First-principles data

We ran DFT (r2SCAN) on Ca2LaMg2 in Cmcm and found that its unit cell volume is 673.4 Å³, its number of atoms in the cell is 20 and its volume per atom is 33.67 Å³.
When orthorhombic plumbous oxide is calculated with rVV10, the unit cell volume (Z = 4) is 159.7 Å³.
When CaAgTi(PO4)3 in R3c is calculated with DFT (r2SCAN), the unit cell volume (hexagonal axes, 108 atoms) is 1426 Å³ and the volume per atom is 13.20 Å³.
We ran GFN1-xTB (tight binding) on Ga₄Al₂P₅As in Pmm2, #25 and found that its unit cell volume (Z = 1) is 266.8 Å³ and its volume per atom is 22.23 Å³.
We ran SevenNet-0 (machine-learned potential) on triclinic CaGe₂O₅ and found that its unit cell volume (Z = 2) is 189.1 Å³.
When hexagonal close-packed columbium is calculated with ADP (force field) (remark: doubtful: it relaxed to a cell whose proportions differ from the given one's by over 8%), the unit cell volume (2 atoms) is 34.48 Å³ and the volume per atom is 17.24 Å³.
When InGaBAlP₄ in Pm, #6 is calculated with BLYP, the unit cell volume is 167.4 Å³, the number of formula units Z is 1 and the volume per atom is 20.92 Å³.
We ran DFT (r2SCAN) on YTaN₂ in R3̄m, #166 and found that its unit cell volume (hexagonal axes, Z = 3) is 145.8 Å³ and its volume per atom is 12.15 Å³.
We ran r2SCAN+rVV10 on BiRhTe in P2₁3, #198 and found that its unit cell volume is 280.0 Å³ and its number of formula units Z is 4.
We ran DFT (r2SCAN) on Nb₆VW in Amm2, #38 and found that its unit cell volume is 276.6 Å³ and its number of formula units Z is 2.
When half-Heusler MgCuBi is calculated with DFT-PBEsol, the unit cell volume (Z = 4) is 254.4 Å³.
When Ca₄TiAs₄ in P4̄3n, #218 is calculated with DFT (r2SCAN), the unit cell volume (72 atoms) is 1884 Å³.
We ran AM05 on wurtzite zinc monosulfide and found that its unit cell volume (4 atoms) is 77.57 Å³ and its volume per atom is 19.39 Å³.
When KAu₅ in P6/mmm, #191 is calculated with DFT-PBE, the unit cell volume (6 atoms) is 132.6 Å³.
When BaLuMn₂O₆ in P4/mmm, #123 is calculated with DFT-PBEsol, the unit cell volume (Z = 1) is 111.3 Å³.
We ran WC on LaAuZn₂Sn in I4mm, #107 and found that its unit cell volume (10 atoms) is 215.9 Å³.
When HfMo₂C₂ in R3̄m, #166 is calculated with DFT-PBEsol, the unit cell volume (hexagonal axes, Z = 3) is 182.2 Å³.
We ran DFT (r2SCAN) on Ni₅Al₆ in Immm, #71 and found that its unit cell volume (Z = 2) is 275.2 Å³.
We ran MACE-MPA-0 (machine-learned potential) on BaPbSn₂O₆ in P4/mmm, #123 and found that its unit cell volume (10 atoms) is 143.3 Å³ and its volume per atom is 14.33 Å³.
When barite-type potassium borofluoride is calculated with hybrid DFT (HSE06), the unit cell volume is 343.4 Å³ and the number of atoms in the cell is 24.
We ran r2SCAN0 on Cs₂BeCl₄ in Pnma, #62 and found that its unit cell volume is 867.2 Å³, its number of formula units Z is 4 and its volume per atom is 30.97 Å³.
When Ca₇In₃O₂ in Cmmm, #65 is calculated with MACE-MPA-0 (machine-learned potential), the unit cell volume is 583.6 Å³, the number of atoms in the cell is 24 and the volume per atom is 24.32 Å³.
We ran PET-MAD-S 1.6+D3(BJ) (machine-learned potential) on Hf₂ZrTiO₈ in I4̄, #82 and found that its unit cell volume is 260.5 Å³ and its number of formula units Z is 2.
We ran DFT (r2SCAN) on PtAl₃ in Pnma, #62 and found that its unit cell volume (16 atoms) is 260.6 Å³ and its volume per atom is 16.29 Å³.